DFT results

Ra3P2S8 in P-3m1 by r²SCAN+rVV10 => energy above hull 0.0 meV/atom, cohesive energy 4.31 eV/atom, density 4.76 g/cm³, formation energy with spin-orbit coupling -1.478 eV/atom
hexagonal WSi2 in P6_222, T/K = 300 by r2SCAN => lattice thermal conductivity (a) 13 W/(m K), lattice thermal conductivity (b) 13 W/(m K), lattice thermal conductivity (c) 18 W/(m K) [measured: WSi2 (I4/mmm): thermal conductivity 46 W/(m K) (298 K); WSi2 (tetragonal, I4/mmm): thermal conductivity 45 W/(m K)]
ZnSbAs2 in Cm, on the lattice of SnSbAs2 by SG4 => theoretical band gap 0.0 eV
FrGaS2 in C2/c by r²SCAN+rVV10 => mean Bader basin volume (Fr) 43.0 Å³, mean Bader basin volume (Ga) 12.2 Å³, mean Bader basin volume (S) 34.8 Å³
SnSe2 in R-3m by rev-vdW-DF2 => shear modulus (Hill average) 15.25 GPa, Young's modulus (Hill average) 38.71 GPa, elastic constant C11 95.33 GPa, elastic constant C12 24.97 GPa, elastic constant C13 12.87 GPa, elastic constant C33 22.63 GPa
Ni4PdAu in F-43m by r2SCAN => bulk modulus 195 GPa
hcp Co, Co-vacancy-assisted migration of Co-site Mn by r2SCAN (remark: In r2SCAN this host's supercell distorts by itself, as its close-packed layers shift by about 0.02 Å into pairs, which gains about 0.3 eV) => migration barrier (in all three dimensions) 0.70 eV, top of the highest hop in which the guest moves 0.22 eV, activation energy of diffusion 2.49 eV [measured: Co (Fm-3m): activation energy of diffusion 55.5 kcal/mol (polycrystal, for Mn, from 1133 K up to Tc)]
TiSmO3Cl in C2/m, conduction electrons by HSE06 (remark: The electrons are so heavy that they may hop rather than move in bands, which the calculation assumes) => Seebeck coefficient at 600 K (doping 1e+18 per cm³) -782 μV/K, Seebeck coefficient at 600 K (doping 1e+19 per cm³) -584 μV/K, Seebeck coefficient at 600 K (doping 1e+20 per cm³) -386 μV/K, Seebeck coefficient at 600 K (doping 1e+21 per cm³) -185 μV/K
GaCu2SeS2 in Cc by HSE06 => theoretical band gap 0.0 eV
PtPd6Ca3B2 in R-3m by r2SCAN => volume 16 Å³/atom
H-LaBO3 in P2_1/m by r2SCAN => bulk modulus 111 GPa
GaZnCo2 in P4/mmm by r2SCAN => interband ε2 (0.5 eV) 26, interband ε2 (0.75 eV) 30, interband ε2 (1 eV) 30, interband ε2 (1.25 eV) 26, interband ε2 (1.5 eV) 26, interband ε2 (2 eV) 20